Computed values

orthorhombic TcLiB4 (Immm, orthorhombic) by derived from VASP (r2SCAN) and from harmonic phonons (PBEsol) -> harmonic heat capacity per volume at 298 K by PBEsol 3.11 MJ/(m³·K)
tetragonal Ni2LiP2 (I4/mmm, tetragonal) by derived from our DFT code (r2SCAN) and from harmonic phonons (PBEsol) -> harmonic heat capacity per volume at 298 K by PBEsol 2.84 MJ/(m³·K)